First-principles data

r²SCAN+rVV10 run on La₄As₃Se (space group Pmmm, #47) finished: perceptual lightness L* = 62, a* value = 0.00, CIELAB yellow-blue coordinate b* = 1, CIELAB chroma C* = 1
r2SCAN run on CaAu₂In₂ (space group P2₁/m, #11) finished: perceptual lightness L* = 85, a* value = -1, CIELAB yellow-blue coordinate b* = 0.00, CIELAB chroma C* = 1
r2SCAN run on NbIr₇ (space group Fm3̄m, #225) finished: perceptual lightness L* = 86, a* value = -1, CIELAB yellow-blue coordinate b* = 2, CIELAB chroma C* = 2
r2SCAN run on Ti₈C₃ON₃ (space group R3̄m, #166) finished: perceptual lightness L* = 74, a* value = 3, CIELAB yellow-blue coordinate b* = 10, CIELAB chroma C* = 10
r2SCAN run on AgAu₂Zn₄ (space group P2₁/m, #11) finished: perceptual lightness L* = 91, a* value = -1, CIELAB yellow-blue coordinate b* = 0.00, CIELAB chroma C* = 2
r2SCAN run on Sc2ZrRu5Si2 (space group P4/mbm) finished: perceptual lightness L* = 76, a* value = -1, CIELAB yellow-blue coordinate b* = -2, CIELAB chroma C* = 2
r2SCAN run on YFe₄B (space group P6/mmm, #191) finished: perceptual lightness L* = 80, a* value = 1, CIELAB yellow-blue coordinate b* = 3, CIELAB chroma C* = 3
r2SCAN run on Ni₁₂Sn₃As (space group P4/mmm, #123) finished: perceptual lightness L* = 84, a* value = 0.00, CIELAB yellow-blue coordinate b* = 12, CIELAB chroma C* = 12
r2SCAN run on Mg₂Rh₅GaSi₂ (space group P4/mbm, #127) finished: perceptual lightness L* = 77, a* value = 1, CIELAB yellow-blue coordinate b* = 8, CIELAB chroma C* = 8
r2SCAN run on LaYGe2 (space group Amm2) finished: perceptual lightness L* = 73, a* value = -1, CIELAB yellow-blue coordinate b* = -1, CIELAB chroma C* = 2
r2SCAN run on BaAu₄Al₄ (space group I4/m, #87) finished: perceptual lightness L* = 81, a* value = 2, CIELAB yellow-blue coordinate b* = 0.00, CIELAB chroma C* = 2
r2SCAN run on Ba₂RhZn₃Sn₄ (space group P4̄m2, #115) finished: perceptual lightness L* = 80, a* value = -1, CIELAB yellow-blue coordinate b* = 9, CIELAB chroma C* = 9